First-principles data

orthorhombic Hf5Nb3 [Pmmn, orthorhombic]
functional: r²SCAN
unit cell volume (Z = 2): 331.8 Å³

Hf3ZnN [Cmcm]
functional: r2SCAN+rVV10
unit cell volume: 323.0 Å³
number of formula units Z: 4
volume per atom: 16.15 Å³